First-principles data

Compound; Space group; System; Theory; Remark; Result
magnesite (MgCO₃); -; substitutional N impurity at the O site (NO), at the defect's most favorable μ limit; r²SCAN with HSE06 band edges; further charges may be stable; "defect formation energy at the valence band maximum (q = 0) 2.88 eV; defect formation energy at the valence band maximum (q = -1) 6.46 eV"
Ni2Cu2Zn; C2/m; -; DFT-r2SCAN; -; ρλ along the worst axis 8.23 ×10⁻¹⁶ Ω m²
B4N3P; Cm; -; DFT-PBEsol; -; bulk modulus K 289 GPa
K2AgAs3Se6; P21/c; interstitial Se, in the growth that favours it most; r²SCAN+rVV10 with HSE06 band edges; further charges may be stable; defect formation energy with EF halfway between the VBM and CBM 1.02 eV
Ba₂Cu; No. 62; -; r²SCAN+rVV10; -; "logarithmic volume derivative of the magnetic moment -0.04; bulk modulus of elasticity 9.3 GPa"
Ag₃Ni₂F₇; No. 139; -; r²SCAN+U shifted to the HSE06 gap; -; "direct absorption edge (α = 1 μm⁻¹) 4.07 eV; calculated onset energy in excess of the band gap Eg 0.76 eV; direct absorption edge (α = 10 μm⁻¹) 5.87 eV; α_dir(589 nm) 0.00 per μm; maximum theoretical PV efficiency for a 0.5-micrometer-thick absorber (direct absorption only) 0.1 %"
Sc₂SbSe; No. 160; at the lattice parameters of Sc₂SbTe; HISS; -; calculated bandgap energy 0.00 eV
Au₆GaBi; No. 123; -; DFT-r2SCAN; -; "Im ε_inter at ħω = 3 eV 11; Im ε_inter at ħω = 5 eV 4.8"
Ag(001) on LaInO3(100) (orthorhombic perovskite structure); -; -; r²SCAN+rVV10 with HSE06 band edges; -; n-type barrier height 1.61 eV
Mo₂W₅; No. 166; -; PBEsol+DMFT; -; "largest local d moment surviving at long times in the paramagnet 0.000 Bohr magnetons; largest instantaneous d-shell magnetic moment 1.715 Bohr magnetons; quasiparticle mass renormalisation 1.027"
K₂CoWO₂(PO₄)₂; No. 92; -; r²SCAN+U; -; "magnitude of CQ(Co) 96.3 MHz; maximum cobalt nuclear quadrupole resonance (NQR) frequency 20.6 MHz; main component Vzz of the EFG tensor at W 23.8 ×10²¹ V/m²; W quadrupolar asymmetry parameter ηQ 0.72; main component Vzz of the EFG tensor at P 3.25 ×10²¹ V/m²; P quadrupolar asymmetry parameter ηQ 0.83"
CoCrP₂; No. 26; (010) face, 11.5 Å thick; r²SCAN+rVV10; -; "density of states within about 0.2 eV of the Fermi energy 0.455 states/eV per atom; spin polarisation near the Fermi level -17.80 %; largest atomic spin magnetic moment 1.827 Bohr magnetons"
AgTaS₃; No. 63; Ta vacancy defect (VTa); r²SCAN with HSE06 band edges; further charges may be stable; "(+/−) defect level above the top of the valence band 0.11 eV; (+/−) defect level below the bottom of the conduction band 0.28 eV"
C15 YbCo₂; -; -; DFT-r2SCAN; -; "ytterbium site moment 0.10 Bohr magnetons; cobalt site moment 1.72 Bohr magnetons"
RhPt; No. 129; -; DFT (LDA); -; calculated bandgap energy 0.00 eV
Rb₂Sc₂As₂O; No. 139; -; r²SCAN+rVV10 shifted to the HSE06 gap; -; "real part of the refractive index at 589 nm with the electric field perpendicular to c 2.91; c-axis refractive index at 589 nm 3.61"
Sr₂Ge₃O₈; No. 12; hole carriers; HSE06 with spin–orbit coupling; -; "Seebeck coefficient (1e+18 cm⁻³ doping, 600 K) 807 μV/K; Seebeck coefficient (1e+19 cm⁻³ doping, 600 K) 609 μV/K; Seebeck coefficient (1e+20 cm⁻³ doping, 600 K) 410 μV/K; Seebeck coefficient (1e+21 cm⁻³ doping, 600 K) 210 μV/K"
FeSn₂Ge; No. 63; -; DFT-r2SCAN; -; atomic volume 21.4 Å3/atom
Ra₂MnMoO₆; No. 225; -; r²SCAN+U; -; "energy above hull (E_hull) 0.0 meV atom⁻¹; calculated density 8.07 g/cm3; energy of formation including the spin-orbit interaction -2.576 eV/atom"
TaMo4S10; Cm; -; rVV10; -; atomic volume 18.7 Å3/atom
Cs₂RbMnH₆; No. 139; -; DFT-HSE06; -; calculated smallest direct gap 0.89 eV
C₁₀H₁₈; No. 14; under 1 GPa pressure; DFT (LDA); -; calculated bandgap energy 5.87 eV
K3AuH4; Pmmn; -; r²SCAN shifted to the HSE06 gap; -; "static index of refraction (electronic only) 1.95; ion-clamped dielectric constant 3.79; refractive index n (λ = 589 nm) 2.06; double refraction at long wavelengths 0.086; birefringence value (Δn) at λ = 589 nm 0.138; Abbe coefficient 9.9"
cubic HfRu(110)/rhombohedral RbLuO₂(0001) junction; -; -; r²SCAN+rVV10; -; "shortest film–substrate distance 3.71 Å; interface dipole potential step ΔV 3.01 eV"
Mg₃Au₂Zn₇; No. 166; -; DFT-r2SCAN; -; "mean Bader atomic volume of magnesium 6.9 Å³; mean Bader atomic volume of gold 24.2 Å³; mean Bader atomic volume of zinc 18.3 Å³"
Ba3P2; P-3m1; -; DFT-PBEsol; -; atomic volume 34.0 Å3/atom
TiAl3-type NbGa₃(001)/cubic CaO(100) junction; -; -; r²SCAN+rVV10; -; "shortest film–substrate distance 2.08 Å; interface dipole potential step ΔV 1.87 eV"
Ti₂MnCoPt₂Al₂; No. 115; -; DFT-r2SCAN; -; "3d-projected local density of states at the Fermi level per eV per titanium atom 0.24; 3d-projected local density of states at the Fermi level per eV per manganese atom 0.10; 3d-projected local density of states at the Fermi level per eV per cobalt atom 0.060; 5d-projected local density of states at the Fermi level per eV per platinum atom 0.12; 3p-projected local density of states at the Fermi level per eV per aluminum atom 0.070"
RbSr₂IO₆; No. 14; -; DFT-r2SCAN; -; "main component Vzz of the EFG tensor at Rb -8.96 ×10²¹ V/m²; Rb quadrupolar asymmetry parameter ηQ 0.32; magnitude of CQ(Rb) 28.9 MHz; maximum rubidium nuclear quadrupole resonance (NQR) frequency 14.7 MHz; main component Vzz of the EFG tensor at Sr 6.52 ×10²¹ V/m²; Sr quadrupolar asymmetry parameter ηQ 0.85"
CaZnGa₂; No. 63; -; SevenNet-0 (machine-learned potential); without LO-TO splitting; highest Γ-point phonon frequency 175 cm⁻¹
Ni₂ZnGe; No. 225; neutral Zn vacancy defect (VZn), zinc-rich environment; DFT-r2SCAN; ends as Ni on Zn's site beside a vacancy of Ni; energy of formation 0.11 eV
Nd₃BeCrS₇; No. 173; -; DFT-r2SCAN; -; "shear modulus 37.1 GPa; elastic modulus 92.6 GPa; Poisson ratio 0.25; calculated density 4.64 g/cm3; bulk modulus of elasticity 61.5 GPa; universal anisotropy index A^U 0.10"